DFT results

Crystal	Symmetry	Method	Result
TaS2/monolayer MoSi2N4	-	r2SCAN+rVV10	unrelaxed W_sep 0.322 J/m2; out-of-plane spacing between the 2D layer and the electrode 3.30 Å; contact work function 6.13 eV; E_vac(with sheet) − E_vac(without sheet) -0.682 eV
Ca8In	I4/mmm, #139	DFT-r2SCAN	g(E_F) 0.69 per eV per atom